Simulation summary

infinite-layer CaCuO₂ | DFT-r2SCAN | cell volume: 46.48 Å³ | number of formula units Z: 1 | volume per atom: 11.62 Å³
fcc Ir (Fm-3m) | GFN1-xTB (tight binding) | cell volume: 61.03 Å³ | number of atoms in the cell: 4
zincblende aluminum monophosphide | DFT-PBE | cell volume (Z = 4): 166.9 Å³
trigonal BeZnS₂ (P3m1, trigonal) | DFT-PBEsol | cell volume: 66.74 Å³ | number of atoms in the cell: 4
cubic CdRhNiHg (F-43m, cubic) | HISS | cell volume (Z = 4): 249.9 Å³ | volume per atom: 15.62 Å³
wurtzite mercury(II) sulfide | DFT-PBEsol | cell volume: 103.9 Å³ | number of formula units Z: 2
Ge5Sn3 (R3m) | HISS | cell volume (hexagonal axes): 642.4 Å³ | number of formula units Z: 3
rock-salt BaO (Fm-3m) | DFT-PBEsol | cell volume (Z = 4): 165.4 Å³
tetragonal LuInN₂ (I4₁/amd, tetragonal) | DFT-PBEsol | cell volume (Z = 4): 207.1 Å³
rhombohedral MgHf₃N₄ (R-3m, rhombohedral) | DFT-r2SCAN | cell volume (hexagonal axes, 24 atoms): 273.4 Å³
tetragonal Bi₂FeScO₆ (P4/mmm, tetragonal) | MACE-MPA-0 (machine-learned potential) | cell volume: 127.9 Å³ | number of formula units Z: 1
orthorhombic Ga₂Al₂SbPAs₂ (Ama2, orthorhombic) | DFT-PBEsol | cell volume (32 atoms): 753.4 Å³
KCoZr2F11 (C2/m) | PBE+U | cell volume: 473.4 Å³ | number of formula units Z: 2 | volume per atom: 15.78 Å³
LuScO3 (R3m) | rev-vdW-DF2 (remark: doubtful: the cell isn't fully relaxed) | cell volume (hexagonal axes, Z = 3): 197.4 Å³ | volume per atom: 13.16 Å³
tetragonal molybdenum monoboride | DFT-HSE06 | cell volume (16 atoms): 162.2 Å³
triclinic Sc₂InGa₂N₅ (P1, triclinic) | DFT-PBEsol | cell volume: 108.2 Å³ | number of formula units Z: 1
tetragonal CdTiPt₆ (P4/mmm, tetragonal) | PET-OMat-S (machine-learned potential) | cell volume (Z = 1): 126.8 Å³
monoclinic Mg₆Zn₃CdO₁₀ (Pm, monoclinic) | DFT-PBE | cell volume: 203.5 Å³ | number of atoms in the cell: 20
orthorhombic LiCuMnTe₂ (Fdd2, orthorhombic) | DFT-r2SCAN | cell volume (40 atoms): 1010 Å³
ScPt3Al2 (P63/mmc) | PET-MAD-S 1.6 (machine-learned potential) | cell volume (12 atoms): 192.0 Å³
trigonal Pb₃Sn₃S₄Se₂ (P3m1, trigonal) | DFT-PBEsol | cell volume (Z = 1): 305.9 Å³
cubic Fe₃Co₈Si₅ (Pm-3m, cubic) | DFT-r2SCAN | cell volume (16 atoms): 173.4 Å³
rhombohedral Pt₃Sn₂Pb (R32, rhombohedral) | DFT (LDA) | cell volume (hexagonal axes, Z = 6): 737.0 Å³
tetragonal MgIn₂Ga₉ (P4/mmm, tetragonal) | DFT-r2SCAN | cell volume (12 atoms): 237.7 Å³